We ran DFT-HSE06 on orthorhombic Ta₄ReWMnV (Pmm2) and found that its cell volume is 376.9 Å³ and its number of atoms in the cell is 24.
When hexagonal YNi₂Ga₃ (P6/mmm) is calculated with DFT-r2SCAN, the unit cell volume is 278.1 Å³ and the number of formula units Z is 3.